Calculated properties

formula; space group; theory; result
sodium lithium gallium selenide NaLiGa2Se4; I-4, #82; r2SCAN+rVV10 shifted to the HSE06 gap; "refractive index at 589 nm (across c) 2.43; refractive index at 589 nm (along c) 2.41"
C12H14Cl2I4N2Pb; P2_1/c, #14; r2SCAN shifted to the HSE06 gap + spin-orbit coupling; "refractive index at 589 nm (along b) 2.15; refractive index at 589 nm (at 9° from a) 2.22; refractive index at 589 nm (nearly perpendicular to the ab plane) 2.31"
sodium silver beryllium chloride NaAgBe2Cl6; C2/c, #15; r2SCAN shifted to the HSE06 gap; "refractive index at 589 nm (at 32° from c) 1.73; refractive index at 589 nm (along b) 1.74; refractive index at 589 nm (at 44° from a) 1.75"
KPuTe4; P4/nbm; r2SCAN+rVV10 shifted to the HSE06 gap; "refractive index at 589 nm (across c) 4.02; refractive index at 589 nm (along c) 2.68"
barium lanthanum sulfide BaLa2S4; Cmcm, #63; r2SCAN+rVV10 shifted to the HSE06 gap; "refractive index at 589 nm (along a) 2.47; refractive index at 589 nm (along b) 2.45; refractive index at 589 nm (along c) 2.42"
C9H4N3OSTl; P2_1/c, #14; r2SCAN+rVV10 shifted to the HSE06 gap; "refractive index at 589 nm (along b) 1.86; refractive index at 589 nm (at 26° from a) 1.95; refractive index at 589 nm (at 28° from c) 2.45"
Tl8NpS6; R-3; r2SCAN+rVV10 shifted to the HSE06 gap; "refractive index at 589 nm (across c) 3.50; refractive index at 589 nm (along c) 3.65"
potassium palladium sulfide KPd2S3; R-3m, #166; r2SCAN shifted to the HSE06 gap; "refractive index at 589 nm (across c) 4.72; refractive index at 589 nm (along c) 2.80"
silver plutonium chloride Ag3PuCl6; R-3, #148; r2SCAN+rVV10 shifted to the HSE06 gap; "refractive index at 589 nm (across c) 1.87; refractive index at 589 nm (along c) 1.90"
UO2Cl2; Pnma, #62; r2SCAN shifted to the HSE06 gap; "refractive index at 589 nm (along a) 1.97; refractive index at 589 nm (along b) 2.23; refractive index at 589 nm (along c) 1.98"
orthorhombic SrPbO3; Pnma; r2SCAN shifted to the HSE06 gap; "refractive index at 589 nm (along a) 2.73; refractive index at 589 nm (along b) 2.69; refractive index at 589 nm (along c) 2.82"
lithium thallium sulfide LiTl3S2; C2/m, #12; r2SCAN+rVV10 shifted to the HSE06 gap; "refractive index at 589 nm (along b) 3.46; refractive index at 589 nm (nearly perpendicular to the ab plane) 3.63; refractive index at 589 nm (at 10° from a) 4.04"
C8H8Cl2N4; P-1; r2SCAN+rVV10 shifted to the HSE06 gap; "refractive index at 589 nm (nearly perpendicular to the bc plane) 1.56; refractive index at 589 nm (at 27° from c) 1.94; refractive index at 589 nm (at 7° from b) 2.01"
C14H8ClCrHgNO3; P2_1, #4; r2SCAN+rVV10 shifted to the HSE06 gap; "refractive index at 589 nm (at 27° from c) 2.01; refractive index at 589 nm (along b) 2.03; refractive index at 589 nm (at 18° from a) 2.07"
Ag2MgSnS4; P-42m; r2SCAN shifted to the HSE06 gap; "refractive index at 589 nm (across c) 2.49; refractive index at 589 nm (along c) 2.78"
calcium lead sulfide Ca3PbS4; Pmmm, #47; r2SCAN shifted to the HSE06 gap; "refractive index at 589 nm (along a) 2.53; refractive index at 589 nm (along b) 2.93; refractive index at 589 nm (along c) 2.55"
LiAlB2O5; C2/c, #15; r2SCAN shifted to the HSE06 gap; "refractive index at 589 nm (at 4° from a) 1.50; refractive index at 589 nm (along b) 1.52; refractive index at 589 nm (nearly perpendicular to the ab plane) 1.57"
Ra2PuS6; P42/nmc; r2SCAN+rVV10 shifted to the HSE06 gap; "refractive index at 589 nm (across c) 2.63; refractive index at 589 nm (along c) 2.08"
BaSrZnSe3; Pnma; r2SCAN+rVV10 shifted to the HSE06 gap; "refractive index at 589 nm (along a) 2.49; refractive index at 589 nm (along b) 2.50; refractive index at 589 nm (along c) 2.49"
C18H15Cl3O2; P-1, #2; r2SCAN+rVV10 shifted to the HSE06 gap; "refractive index at 589 nm (at 49° from a) 1.56; refractive index at 589 nm (at 13° from c) 2.11; refractive index at 589 nm (at 22° from b) 2.17"
Ag2PdBr2Cl2; Cmce, #64; r2SCAN+rVV10 shifted to the HSE06 gap; "refractive index at 589 nm (along a) 2.54; refractive index at 589 nm (along b) 2.40; refractive index at 589 nm (along c) 2.44"
cesium iron chromium oxide CsFeCr2O8; C2/m, #12; r2SCAN+U shifted to the HSE06 gap; "refractive index at 589 nm (at 34° from c) 2.13; refractive index at 589 nm (at 28° from a) 2.14; refractive index at 589 nm (along b) 2.20"
lithium promethium erbium selenide Li3Pm2ErSe6; C2/m, #12; r2SCAN shifted to the HSE06 gap; "refractive index at 589 nm (perpendicular to the ab plane) 2.57; refractive index at 589 nm (along a) 2.72; refractive index at 589 nm (along b) 2.72"
Sr4HfO6; R-3c; r2SCAN shifted to the HSE06 gap; "refractive index at 589 nm (across c) 1.90; refractive index at 589 nm (along c) 1.94"